{"formula": "F3NiO", "sg": "#2", "xc": "r2SCAN+U+rVV10", "shear modulus [GPa]": 14.5, "Young's modulus [GPa]": 37.2, "Poisson ratio": 0.29, "density [g/cm³]": 3.72, "hydrostatic bulk modulus [GPa]": 22.9, "universal anisotropy index": 6.4}